Computed values

Formula & Symmetry & Functional & Remark & Purely electronic Pockels coefficient r63 [pm/V] & Purely electronic Pockels coefficient r41 [pm/V] \\
\hline
AlMg₂AgSe₄ & #121 & r2SCAN and r2SCAN+rVV10 & signs depend on the cell's orientation & 0.75 & 0.79 \\